{"formula": "amorphous SiO2/largely crystalline HfO2 with an oxide layer of 75% Ge and 25% Gd", "xc": "r2SCAN with HSE06's opening", "remark": "a learned potential made the glass; 4f levels left out", "computed slab band gap [eV]": 4.783}
{"formula": "amorphous SiO2/largely crystalline HfO2 with an oxide layer of 75% Ta and 25% P", "xc": "r2SCAN with HSE06's opening", "remark": "a learned potential made the glass", "computed slab band gap [eV]": 4.702}
{"formula": "amorphous SiO₂/predominantly crystalline HfO₂ with an oxide layer of 50% strontium and 50% vanadium", "xc": "r2SCAN with HSE06's opening", "remark": "a learned potential made the glass", "computed slab band gap [eV]": 3.234}
{"formula": "amorphous SiO₂/predominantly crystalline HfO₂ with an oxide layer of 75% terbium and 25% yttrium", "xc": "r2SCAN with HSE06's opening", "remark": "a learned potential made the glass; 4f levels left out", "computed slab band gap [eV]": 5.029}